Simulation summary

With HSE06 hybrid DFT, we obtain for Rb2KF6 in Pm, No. 6 a theoretical direct band gap of 3.98 eV.

Calculations on Au2B2SeS3 in C2, No. 5 with HSE06 hybrid DFT yield a theoretical direct band gap of 2.45 eV, a bandgap calculated with spin–orbit coupling (SOC) of 2.10 eV and a theoretical minimum direct band gap with spin-orbit coupling of 2.36 eV.